DFT results

MgPb3S4 in Pm-3m / PET-OMAD-S (machine-learned potential) / unit cell volume (8 atoms): 192.7 Å³
BeZn4Se2Te3 in Cm / PBEsol / unit cell volume: 487.1 Å³ / number of atoms in the cell: 20